Calculated properties

compound & space group & system & functional & remark & result \\
\hline
Zn2Ag3Y3 & P-62m & - & r²SCAN & - & resistivity × MFP, worst axis 24.5 ×10⁻¹⁶ Ω m² \\
ordered Cd0.5Hg0.5S(100) & Pna21 & 14.3-Å-thick slab & sX-LDA & - & surface ionization potential (IP) 6.34 eV \\
HoPm2Cs3S6 & C2/m & - & r2SCAN+rVV10 & - & closest Ho–S contact distance 2.76 Å; closest Pm–S contact distance 2.84 Å; closest Cs–S contact distance 3.46 Å \\
Pt2Co & Cm & - & r²SCAN & - & cell volume per atom 14.2 A^3/atom \\
Ag2HgSiTe2Se2 & C2 & holes & r2SCAN with spin–orbit coupling & The undoped crystal's own electrons and holes change the coefficient by 10 μV/K or more up to 10¹⁸ per cm³ at 600 K and up to 10¹⁹ at 900 K, and the second set's often at heavier doping and lower temperature too. Those values, of which some even have their sign reversed, hang on the gap, and on giving electrons and holes the same relaxation time. r2SCAN usually makes a gap too narrow. HSE06 gives these bands a gap of 0.88 eV & S (300 K, doping 1e+18 cm⁻³) 442 μV K⁻¹; S (300 K, doping 1e+19 cm⁻³) 260 μV K⁻¹; S (300 K, doping 1e+20 cm⁻³) 146 μV K⁻¹; S (300 K, doping 1e+21 cm⁻³) 70 μV K⁻¹ \\
MgBa2H6 & Fm-3m & - & PBEsol+D3(BJ) & - & cell volume per atom 13.4 A^3/atom \\
BiNa2SbO6(110) & P21/c & - & r²SCAN & may be polar & surface energy γ 1.15 J/m^2 \\
Zn2Ge3O8 & C2/m & - & r²SCAN & - & elastic modulus c46 -24.0 GPa \\
Nb2IrAu & P4/mmm & - & r²SCAN & - & resistivity × MFP, worst axis 16.6 ×10⁻¹⁶ Ω m² \\
Ti2ThO6 & C2/c & evaluated at temperature T = 600 K & r²SCAN & - & median phonon mean free path for heat conduction 15 nm; thermal-conductivity-weighted median phonon group velocity 2.8 km/s; median relaxation time of heat-carrying phonons 4.9 ps \\
ordered Hf0.75Ti0.25Ir3 & P4/mmm & - & r²SCAN & - & mean imaginary dielectric constant ε₂ due to interband transitions at wavelengths of 800 to 2500 nm 34 \\
Bi3Ba4SbO12 & C2/m & - & HSE06 with spin–orbit coupling & - & thermoelectric power of the undoped crystal along its lowest-resistivity direction at 900 K 30 μV K⁻¹; undoped Seebeck coefficient along the second-best conducting direction at 900 K 107 μV K⁻¹; undoped Seebeck coefficient along the third-best conducting direction at 900 K -237 μV K⁻¹ \\
Sn3InRh4La2 & P-4m2 & - & r²SCAN & - & compression modulus 117 GPa \\
Al3CoO6 & R3 & - & HSE06 & - & calculated min. direct gap 4.82 eV \\
Cu2CaSr3O6 & Cm & - & r2SCAN+U & - & closest Cu–O contact distance 1.94 Å; closest Ca–O contact distance 2.43 Å; closest Sr–O contact distance 2.45 Å \\
CrWV & I4mm & - & r²SCAN & - & interband ε2 at 0.5 eV 60; interband ε2 at 0.75 eV 54; interband ε2 at 1 eV 43; interband ε2 at 1.25 eV 37; interband ε2 at 1.5 eV 30; interband ε2 at 2 eV 27 \\